| Compound | Space group | Functional | NN P–O separation [Å] | NN Mn–O separation [Å] |
|---|---|---|---|---|
| Mn4(PO4)3 | No. 2 | r2SCAN+U | 1.49 | 1.85 |